- beryllium mercury sulfide (BeHgS2) (R3m), +2.4% strain applied along the [0001] axis: HSE06@PBE computed E_g^dir 1.617 eV
- thallium tin sulfide (Tl2SnS3) (Cmcm): r2SCAN ρ 6.10 g/cc, E_hull (compound itself excluded from the hull) 11 meV atom⁻¹, E_coh 3.22 eV per atom [experimental value: Tl2SnS3 (monoclinic, C2/m): density = 6.3 g/cm³ (calculated from lattice parameters, X-ray density)]
- zirconium indium lead carbide (Zr2In2Pb5C) (R-3m): r2SCAN formation energy per atom -0.28 eV per atom
- hcp cadmium (P63/mmc): PBEsol minimum optical phonon frequency ω_min at the Γ point (imaginary modes negative) 36.88 1/cm